Computed values

Q: What does r2SCAN+rVV10 with HSE06 band edges give for a Pm(0001) contact to KYS2(10-14) (remark: this method failed a lab check: a barrier's change between two metals on one substrate; 4f levels left out)?
A: The n-type SBH is 0.337 eV and the p-type SBH is 2.92 eV.